Calculated properties

We ran r2SCAN+D3(BJ) on ZrSeS (space group #10) and found that its average bond length from Se to its 3 closest atoms is 2.683 Å.